We ran phonons at Γ and the response to a field (r2SCAN+rVV10) on MgSe5Zn4 (I-4) (temperature: 900, bands: hse06, carriers: electrons, doping: 19) and found that its static relative permittivity supplied to AMSET is 8.7 and its effective PO phonon energy ħω_PO is 33 meV.
When As2SeTe2 (P21/c) (temperature: 600, bands: hse06, carriers: electrons, doping: 19) is calculated with phonons at Γ and the response to a field (r2SCAN+rVV10), the static relative permittivity supplied to AMSET is 16.9 and the effective PO phonon energy ħω_PO is 11 meV.
We ran phonons at Γ and the response to a field (r2SCAN+rVV10) on GeSi2Te6 (C2/c) and found that its static relative permittivity supplied to AMSET is 12.5 and its effective PO phonon energy ħω_PO is 16 meV.
When AuSbTe (C2/c) (temperature: 600, bands: hse06, carriers: electrons, doping: 19) is calculated with phonons at Γ and the response to a field (r2SCAN+rVV10), the static relative permittivity supplied to AMSET is 41.4 and the effective PO phonon energy ħω_PO is 13 meV.
When Se2TeY2 (Immm) is calculated with phonons at Γ and the response to a field (r2SCAN+rVV10), the static relative permittivity supplied to AMSET is 14.4 and the effective PO phonon energy ħω_PO is 26 meV.
When Ag2ZnSiTe4 (I-42m) (temperature: 600, bands: hse06, carriers: electrons, doping: 19) is calculated with phonons at Γ and the response to a field (r2SCAN+rVV10), the static relative permittivity supplied to AMSET is 11.9 and the effective PO phonon energy ħω_PO is 21 meV.
We ran phonons at Γ and the response to a field (r2SCAN) on Ga7InN8 (Cm) and found that its static relative permittivity supplied to AMSET is 10.4 and its effective PO phonon energy ħω_PO is 87 meV.
When Ni3O8Zn2 (C2/m) is calculated with phonons at Γ and the response to a field (r2SCAN+U), the static relative permittivity supplied to AMSET is 13.5 and the effective PO phonon energy ħω_PO is 47 meV.
When SeSn2Te (P21/m) (temperature: 900, bands: hse06, carriers: electrons, doping: 19) is calculated with phonons at Γ and the response to a field (r2SCAN+rVV10), the static relative permittivity supplied to AMSET is 34.1 and the effective PO phonon energy ħω_PO is 19 meV.
We ran phonons at Γ and the response to a field (r2SCAN) on CdCuGaS3 (Cm) and found that its static relative permittivity supplied to AMSET is 10.3 and its effective PO phonon energy ħω_PO is 34 meV.